Calculations on Ag3PO4 [Pmn21] with r²SCAN+rVV10 yield a unit cell volume (16 atoms) of 215.4 Å³ and a volume per atom of 13.46 Å³. Calculations on Pd3Te2 (palladium telluride) [R32] with r2SCAN yield a unit cell volume (hexagonal axes, 15 atoms) of 322.7 Å³. Calculations on ScMoN2 (scandium molybdenum nitride) [F-43m] with r2SCAN yield a volume of the unit cell of 673.9 Å³ and a number of atoms in the cell of 64. Calculations on HfZrSiGeO8 [I-4m2] with PBE yield a volume of the conventional unit cell (24 atoms) of 276.8 Å³. Calculations on intermetallic Ni3Al2AgCu9 [Cm] with PET-OMat-S (machine-learned potential) yield a volume of the conventional unit cell of 370.6 Å³ and a number of formula units Z of 2. With PBEsol, we obtain for ScSH [P-6m2] a cell volume V of 35.91 Å³, a number of atoms in the cell of 3 and a volume per atom of 11.97 Å³. Calculations on TaNbS4 (tantalum niobium sulfide) [P-6m2] with rVV10 yield a volume of the conventional unit cell of 118.7 Å³ and a number of atoms in the cell of 6. With PBE, we obtain for Sb2AsPO10 [C2] a unit cell volume of 376.4 Å³ and a number of formula units Z of 2.